Computed values

compound  symmetry  method  result
HfNTa  P3m1  DFT (r2SCAN)  conventional cell volume (3 atoms) 42.78 Å³
Ga₃In₃P₅Sb  P31m  DFT-PBEsol  unit cell volume 287.2 Å³; number of atoms in the cell 12; volume per atom 23.93 Å³
Br₃ClPdTl₂  Amm2  hybrid DFT (HSE06)  volume of the unit cell (14 atoms) 493.2 Å³
Ga₂InN₄Y  Pmmm  PET-MAD-S 1.6 (machine-learned potential)  unit cell volume 93.74 Å³; number of atoms in the cell 8
hexagonal diamond tin  -  GFN1-xTB (tight binding)  unit cell volume (4 atoms) 138.1 Å³
F₂K  I4/mmm  DFT (r2SCAN)  unit cell volume 97.56 Å³; number of formula units Z 2
CaF2  P42/mnm  DFT (r2SCAN)  volume of the unit cell 95.04 Å³; number of formula units Z 2
FHgK  P4/nmm  DFT (r2SCAN)  unit-cell volume 145.8 Å³; number of atoms in the cell 6
bixbyite indium oxide  Ia3̄  SCAN  volume of the conventional unit cell (80 atoms) 1042 Å³
LaPbZr₂  Cmcm  hybrid DFT (HSE06)  unit cell volume 457.3 Å³; number of formula units Z 4; volume per atom 28.58 Å³
Cd₄Si₂Sr₃  C2/m  DFT (r2SCAN)  conventional cell volume (18 atoms) 496.1 Å³
SrCa3P2  R-3m  r²SCAN+rVV10  conventional cell volume (hexagonal axes) 1313 Å³; number of formula units Z 6